DFT results

## As3Be4Rb (P4/mmm)
r²SCAN results
volume of the conventional unit cell (8 atoms): 144.7 Å³

## LaNiSb (P63/mmc)
r²SCAN results
volume of the conventional unit cell: 142.9 Å³
number of atoms in the cell: 6
volume per atom: 23.82 Å³